First-principles data

CuSeO4 in Pnma
functional: r2SCAN
net moment: 0.00 μB/formula unit